First-principles data

* BO20P5Sr6 (No. 120): HSE electronic contribution to the dielectric constant 2.54, refractive index n 1.59, refractive index anisotropy (Δn) 0.001, normal-incidence reflectance below the band gap 0.052, α_el 36.8 Å³ per formula unit
* pyrochlore-type La2O7Zr2: HSE electronic contribution to the dielectric constant 4.18, refractive index n 2.04, refractive index anisotropy (Δn) 0.000, normal-incidence reflectance below the band gap 0.118, α_el 19.4 Å³ per formula unit
* K3O4P (No. 62): HSE electronic contribution to the dielectric constant 2.27, refractive index n 1.51, refractive index anisotropy (Δn) 0.003, normal-incidence reflectance below the band gap 0.041, α_el 9.50 Å³ per formula unit [measured: refractive index = 1.5]
* C12H10Br2FeN2O6 (No. 14): HSE electronic contribution to the dielectric constant 3.06, refractive index n 1.75, refractive index anisotropy (Δn) 0.303, normal-incidence reflectance below the band gap 0.074, α_el 33.9 Å³ per formula unit
* CaF6GaIn (No. 149): HSE electronic contribution to the dielectric constant 2.32, refractive index n 1.52, refractive index anisotropy (Δn) 0.006, normal-incidence reflectance below the band gap 0.043, α_el 11.4 Å³ per formula unit
* Ba2Bi2Ca2S (No. 139): r2SCAN and r2SCAN+rVV10 electronic contribution to the dielectric constant 9.41, ε_0 − ε_∞ 14.4, refractive index n 3.07, refractive index anisotropy (Δn) 0.230, normal-incidence reflectance below the band gap 0.258, α_el 44.3 Å³ per formula unit
* CrGa2MoO6 (No. 15): HSE electronic contribution to the dielectric constant 4.20, refractive index n 2.05, refractive index anisotropy (Δn) 0.135, normal-incidence reflectance below the band gap 0.118, α_el 13.9 Å³ per formula unit
* Zn2ScAsO6 (C2/c): r²SCAN electronic contribution to the dielectric constant 4.07, ε_0 − ε_∞ 10.7, refractive index n 2.02, refractive index anisotropy (Δn) 0.123, normal-incidence reflectance below the band gap 0.114, α_el 13.3 Å³ per formula unit
* As2S3 (No. 166): r2SCAN and r2SCAN+rVV10 (remark: has imaginary modes) electronic contribution to the dielectric constant 19.5, refractive index n 4.41, refractive index anisotropy (Δn) 1.833, normal-incidence reflectance below the band gap 0.398, α_el 20.9 Å³ per formula unit, highest polar LO phonon frequency 324 1/cm [measured: As2S3 (P21/c): electronic permittivity = 7.5; As2S3 (amorphous): refractive index = 2.41 (at 5300 nm); As2S3 (orpiment, P21/c): size of the birefringence = 0.62 (at 589 nm)]
* BiCs3 (No. 225): r2SCAN and r2SCAN+rVV10 electronic contribution to the dielectric constant 7.15, ε_0 − ε_∞ 9.09, refractive index n 2.67, refractive index anisotropy (Δn) 0.000, normal-incidence reflectance below the band gap 0.208, α_el 31.4 Å³ per formula unit
* double perovskite GeLa2MgO6: r²SCAN electronic contribution to the dielectric constant 4.38, ε_0 − ε_∞ 21.4, refractive index n 2.09, refractive index anisotropy (Δn) 0.040, normal-incidence reflectance below the band gap 0.125, α_el 14.8 Å³ per formula unit
* InSiS3 (P-31m): r2SCAN and r2SCAN+rVV10 electronic contribution to the dielectric constant 6.25, ε_0 − ε_∞ 5.11, refractive index n 2.50, refractive index anisotropy (Δn) 0.485, normal-incidence reflectance below the band gap 0.184, α_el 16.6 Å³ per formula unit
* FeKSe2 (No. 15): HSE electronic contribution to the dielectric constant 5.46, refractive index n 2.34, refractive index anisotropy (Δn) 0.487, normal-incidence reflectance below the band gap 0.160, α_el 15.4 Å³ per formula unit
* BiNbO4 (Pnna): BLYP electronic contribution to the dielectric constant 5.66
* Mg2NbN3 (I4/m): r²SCAN electronic contribution to the dielectric constant 4.59, lowest optical phonon frequency ω_opt(Γ) 106 1/cm, maximum phonon frequency ω_max at Γ (with NAC) 951 1/cm
* F6NiPd (No. 148): HSE electronic contribution to the dielectric constant 3.38, refractive index n 1.84, refractive index anisotropy (Δn) 0.055, normal-incidence reflectance below the band gap 0.087, α_el 9.91 Å³ per formula unit
* InGa3O6 (Cm): HSE electronic contribution to the dielectric constant 3.66, refractive index n 1.91, refractive index anisotropy (Δn) 0.058, normal-incidence reflectance below the band gap 0.098, α_el 13.1 Å³ per formula unit
* CaCu3O4 (Pm-3n): PBEsol+U electronic contribution to the dielectric constant 10.4, ε_0 − ε_∞ 4.07, refractive index n 3.23, refractive index anisotropy (Δn) 0.000, normal-incidence reflectance below the band gap 0.278, α_el 15.5 Å³ per formula unit
* BaMnO2Se (No. 63): HSE electronic contribution to the dielectric constant 4.67, refractive index n 2.16, refractive index anisotropy (Δn) 0.191, normal-incidence reflectance below the band gap 0.135, α_el 13.6 Å³ per formula unit
* O4TiV (No. 65): HSE06, on the structure from r2SCAN+U electronic contribution to the dielectric constant 6.82
* kesterite-type Cu2GeSe4Zn: r²SCAN electronic contribution to the dielectric constant 11.8, ε_0 − ε_∞ 2.24, refractive index n 3.44, refractive index anisotropy (Δn) 0.048, normal-incidence reflectance below the band gap 0.302, α_el 32.6 Å³ per formula unit
* Ca4N4Si (No. 14): HSE electronic contribution to the dielectric constant 4.86, refractive index n 2.21, refractive index anisotropy (Δn) 0.058, normal-incidence reflectance below the band gap 0.141, α_el 18.0 Å³ per formula unit
* CaSe2Sr (No. 166): r2SCAN and r2SCAN+rVV10 electronic contribution to the dielectric constant 4.92, ε_0 − ε_∞ 5.58, refractive index n 2.22, refractive index anisotropy (Δn) 0.001, normal-incidence reflectance below the band gap 0.143, α_el 15.2 Å³ per formula unit
* GaIrRuZr (No. 216): HSE electronic contribution to the dielectric constant 31.4, refractive index n 5.60, refractive index anisotropy (Δn) 0.000, normal-incidence reflectance below the band gap 0.486, α_el 13.5 Å³ per formula unit
* LiNbO3-type ZnTiO3 (R3c): r²SCAN electronic contribution to the dielectric constant 5.53, ε_0 − ε_∞ 28.5, refractive index n 2.35, refractive index anisotropy (Δn) 0.144, normal-incidence reflectance below the band gap 0.163, α_el 7.36 Å³ per formula unit
* AgCuF4 (No. 14): HSE electronic contribution to the dielectric constant 3.23, refractive index n 1.80, refractive index anisotropy (Δn) 0.288, normal-incidence reflectance below the band gap 0.081, α_el 7.94 Å³ per formula unit
* As2CdK4 (No. 166): HSE electronic contribution to the dielectric constant 4.63, refractive index n 2.15, refractive index anisotropy (Δn) 0.376, normal-incidence reflectance below the band gap 0.134, α_el 34.4 Å³ per formula unit
* NbO4Si (No. 141): HSE electronic contribution to the dielectric constant 4.11, refractive index n 2.03, refractive index anisotropy (Δn) 0.111, normal-incidence reflectance below the band gap 0.115, α_el 7.78 Å³ per formula unit
* CaO4Tl2 (No. 63): r²SCAN (remark: has imaginary modes) electronic contribution to the dielectric constant 6.01, refractive index n 2.45, refractive index anisotropy (Δn) 0.040, normal-incidence reflectance below the band gap 0.177, α_el 14.5 Å³ per formula unit, highest polar LO phonon frequency 569 1/cm
* tetragonal O2Zr: HSE electronic contribution to the dielectric constant 4.74, refractive index n 2.18, refractive index anisotropy (Δn) 0.110, normal-incidence reflectance below the band gap 0.137, α_el 4.49 Å³ per formula unit [measured: electronic permittivity = 4.9 (tetragonal, average over directions); O2Zr (phase not stated): size of the birefringence = 0.07; O2Zr (tetragonal, P42/nmc): refractive index = 2.05 (film, visible region, approximate)]
* InNaSe2 (No. 166): r²SCAN electronic contribution to the dielectric constant 6.48, ε_0 − ε_∞ 9.62, refractive index n 2.55, refractive index anisotropy (Δn) 0.407, normal-incidence reflectance below the band gap 0.190, α_el 14.9 Å³ per formula unit
* CdSe8Zn7 (No. 216): r²SCAN electronic contribution to the dielectric constant 6.45, ε_0 − ε_∞ 3.20, refractive index n 2.54, refractive index anisotropy (Δn) 0.000, normal-incidence reflectance below the band gap 0.189, α_el 57.8 Å³ per formula unit